Calculated properties

| Crystal | Space group | System | Functional | Remark | Result |
|---|---|---|---|---|---|
| monoclinic RbSc5S8 | C2/m | - | r2SCAN | - | energy above hull 3 meV/atom; cohesive energy 5.34 eV/atom; density 2.95 g/cm³ |
| COS | R3m | - | HSE06 | - | theoretical band gap 5.90 eV |
| trigonal NiMn(OH)2Cl2 | P3m1 | - | r²SCAN+U+rVV10 | - | nearest neighbours (O–H) 0.97 Å; nearest neighbours (Ni–O) 2.11 Å; nearest neighbours (Mn–O) 2.14 Å; nearest neighbours (Ni–Cl) 2.44 Å; nearest neighbours (Mn–Cl) 2.57 Å |
| rhombohedral SrRh2PdGa4 | R-3m | - | r2SCAN | - | nearest neighbours (Rh–Ga) 2.54 Å; nearest neighbours (Pd–Ga) 2.60 Å; nearest neighbours (Sr–Ga) 3.20 Å |
| Sr3Ag2Al7 | R-3m | (10-11) surface, ending in half a plane of Sr over Al, Sr and Ag | r2SCAN | - | outer atoms move out from slab middle (Sr) -0.23 Å |
| rhombohedral GdInTeSe | R3m | - | r²SCAN+rVV10 shifted to the HSE06 gap | - | theoretical onset above band gap 0.92 eV; onset of direct absorption at 10 per μm 2.34 eV; direct absorption at 589 nm 6.4 per μm; efficiency of an ideal solar cell 0.5 μm thick by direct absorption 11.7 % |
| tetragonal Ac2ReO5 | I4/m | - | HSE06 | - | theoretical least direct gap 2.23 eV; theoretical band gap with spin-orbit coupling 2.06 eV; theoretical least direct gap with spin-orbit coupling 2.06 eV |
| rock-salt MgO | - | interstitial Zn diffusion, q=0 | r2SCAN | this method missed its lab check | migration barrier (in all three dimensions) 0.87 eV |
| trigonal Ti8Al4CO3 | P-3m1 | - | r2SCAN | - | interband ε2 (3 eV) 12; interband ε2 (5 eV) 12 |
| Pt10InGa | C2/m | - | rSCAN | - | density of states within about 0.4 eV of the Fermi level 0.788 states/eV per atom |
| trigonal MgLaAg2Zn2 | P-3m1 | - | PBEsol | - | volume 20.2 Å³/atom |
| tetragonal NaSrPd4Si4 | P4/mmm | - | r2SCAN | - | density 6.07 g/cm³; energy above competing phases 23 meV/atom; cohesive energy 4.42 eV/atom; states at Fermi level 0.41 per eV per atom |